compound; space group; functional; remark; result
Zr2PdAu; Fm-3m, cubic; rSCAN; doubtful: it includes the strain energy of another functional's geometry; formation energy from the elements -0.53 eV per atom
GaSb(110) (F-43m)/CdZnTe2(100) (P-4m2) [zincblende (110)], fit 3; -; r2SCAN+rVV10 with dielectric-dependent hybrid r2SCAN band edges; this method missed its lab check; "valence band step from CdZnTe2 to GaSb 0.87 eV; conduction band step from CdZnTe2 to GaSb -0.37 eV"